Calculated properties

crystal & space group & theory & directionally averaged long-wavelength refractive index \\
\hline
tetragonal ordered AlP$_{0.25}$As$_{0.75}$ & I-42m, No. 121 & DFT (PBEsol) & 3.037 \\
RbLuTe2 & R-3m & DFT (PBEsol) & 2.635 \\
tetragonal Ga$_{2}$AlP$_{2}$As & I-4m2, No. 119 & DFT (PBEsol) & 3.268 \\
Sr2PBr & R-3m & DFT (PBEsol) & 2.387 \\